Calculations on B4AlSb3As2 (Imm2) (+2.25% uniaxial strain along [001], other dimensions held) with r2SCAN meta-GGA yield a density of states within about 0.2 eV of the Fermi level of 0.063 states/eV per atom, an energy relative to the unstrained cell of 4.870 meV/atom and a uniaxial stress, positive in tension of 3.802 GPa.
Calculations on a (100)-oriented surface of AlIn8 (I4/mmm, No. 139) (slab thickness = 10.1 Å) with HISS (remark: doubtful) yield a density of states within about 0.2 eV of the Fermi level of 0.398 states/eV per atom.
Calculations on a (0001)-oriented surface of Y3Ca (P6_3/mmc, No. 194) (slab thickness = 11.4 Å) with GGA-PBEsol yield a density of states within about 0.2 eV of the Fermi level of 2.609 states/eV per atom.
With DFT-LDA, we obtain for NbO2 (I4_1/amd, No. 141) a density of states within about 0.2 eV of the Fermi level of 0.256 states/eV per atom.
Calculations on LuGeS (P4/nmm, No. 129) with r2SCAN meta-GGA yield a density of states within about 0.2 eV of the Fermi level of 0.267 states/eV per atom, a Drude plasma energy (mean over directions) of 5.781 eV, a Drude plasma energy (in the basal plane) of 7.011 eV, a Drude plasma energy (along c) of 1.401 eV, a resistivity times mean free path, ρλ (mean over directions) of 16.13 10⁻¹⁶ Ω m² and a resistivity times mean free path, ρλ (in the basal plane) of 11.21 10⁻¹⁶ Ω m².
With r²SCAN+D3(BJ), we obtain for Ta2TiSb (P4_2/mmc, No. 131) (cell parameters taken from TiV2Sb) a density of states within about 0.2 eV of the Fermi level of 0.863 states/eV per atom.
With GGA-PBEsol, we obtain for Ge3Si2C (P3m1, No. 156) ((11-20) in-plane biaxial strain of +1.6%) a density of states within about 0.2 eV of the Fermi level of 0.098 states/eV per atom, an energy relative to the unstrained cell of 5.787 meV/atom and a mean in-plane stress, positive in tension of 3.128 GPa.
With rVV10, we obtain for WTiS2Se2 (P3m1) a density of states within about 0.2 eV of the Fermi level of 0.321 states/eV per atom.
Calculations on Cr3Ta4 (I4/mmm, No. 139) (cell parameters taken from Ta4Mo3) with WC yield a density of states within about 0.2 eV of the Fermi level of 1.327 states/eV per atom.
With HSE06 hybrid DFT, we obtain for Ag4PbBi (F-43m) a density of states within about 0.2 eV of the Fermi level of 0.342 states/eV per atom.
Calculations on W3Nb (P4/mmm, No. 123) with HSE06 hybrid DFT yield a density of states within about 0.2 eV of the Fermi level of 0.282 states/eV per atom and a mean Fermi velocity of 9.398 10⁵ m/s.
With optB88-vdW, we obtain for CuTi5 (Cmmm, No. 65) a density of states within about 0.2 eV of the Fermi level of 1.565 states/eV per atom.
Calculations on Heusler GaMnFe2 with GGA-PBEsol (remark: not the ground state) yield a density of states within about 0.2 eV of the Fermi level of 0.420 states/eV per atom, a mean Fermi velocity of 1.684 10⁵ m/s, a spin polarisation near the Fermi level of 75.41 % and a largest spin moment on one atom of 2.320 μB.
Experiment gives MnGeN2 (Pna21) an ordered moment of 3.5 μB (for Mn, 298 K). With HSE06 hybrid DFT, we obtain for MnGeN2 (P6_3/mmc, No. 194) a density of states within about 0.2 eV of the Fermi level of 0.115 states/eV per atom, a spin polarisation near the Fermi level of 69.28 % and a largest spin moment on one atom of 2.892 μB.
With PBEsol+D3(BJ), we obtain for Sn2Cu5Au (I4/mmm, No. 139) (cell parameters taken from AuCu5Ga2) a density of states within about 0.2 eV of the Fermi level of 0.244 states/eV per atom.
With r2SCAN meta-GGA, we obtain for NiPdLa2Sb2 (P-6m2, No. 187) a density of states within about 0.2 eV of the Fermi level of 0.416 states/eV per atom.
With GGA-PBEsol, we obtain for BaNiCu2 (R3m) (-2% biaxial strain in the (0001) plane) a density of states within about 0.2 eV of the Fermi level of 0.569 states/eV per atom, a mean Fermi velocity of 4.680 10⁵ m/s, an energy relative to the unstrained cell of 10.01 meV/atom and a mean in-plane stress, positive in tension of -4.068 GPa.
Calculations on ZnYMgGe2 (P3m1, No. 156) with GGA-PBEsol yield a density of states within about 0.2 eV of the Fermi level of 0.412 states/eV per atom, a shear modulus (Hill average) of 30.39 GPa, a Young's modulus (Hill average) of 79.40 GPa, an elastic constant C11 of 113.2 GPa, an elastic constant C12 of 46.61 GPa and an elastic constant C13 of 48.77 GPa.
With GGA-PBEsol, we obtain for MgScSi2 (P4/mmm) a density of states within about 0.2 eV of the Fermi level of 0.497 states/eV per atom, a mean Fermi velocity of 6.061 10⁵ m/s, a shear modulus (Hill average) of 40.09 GPa, a Young's modulus (Hill average) of 103.7 GPa, an elastic constant C11 of 107.9 GPa and an elastic constant C12 of 63.78 GPa.
With HSE06 hybrid DFT, we obtain for Cu2Ni (C2/m, No. 12) (external pressure of 16 GPa) a density of states within about 0.2 eV of the Fermi level of 0.334 states/eV per atom.
Calculations on a (001)-oriented surface of Al3NiY (Pnma, No. 62) (slab thickness = 10.6 Å) with HSE06 hybrid DFT yield a density of states within about 0.2 eV of the Fermi level of 0.370 states/eV per atom.
With r2SCAN meta-GGA, we obtain for CoBiS (Pmn21) a density of states within about 0.2 eV of the Fermi level of 0.285 states/eV per atom.
Calculations on BiLaS (P4/nmm, No. 129) ((001) in-plane biaxial strain of -2.4%) with v2-sregTM (remark: doubtful: the k-mesh, or the interpolation on it, may be too coarse) yield a density of states within about 0.2 eV of the Fermi level of 0.106 states/eV per atom.
With optB88-vdW, we obtain for Ni5Co (C2/m, No. 12) a density of states within about 0.2 eV of the Fermi level of 1.290 states/eV per atom, a spin polarisation near the Fermi level of -75.70 % and a largest spin moment on one atom of 1.662 μB.